Simulation summary

CaLu2O4 (Pnma), chlorine at the oxygen position (Cl_O), 4c site (0.08, 0.25, 0.58), most favorable growth conditions for this defect
functional: r2SCAN with HSE06 band edges
remark: further charges may be stable
defect formation energy of the +1 charge state for E_F at the valence band edge: -2.17 eV